First-principles data

* La<sub>2</sub>Pb<sub>2</sub>S<sub>3</sub>OCl<sub>2</sub> (Pm): HSE06 mean distance from O to its 4 nearest neighbours 2.551 Å, mean distance from S to its 4 nearest neighbours 2.826 Å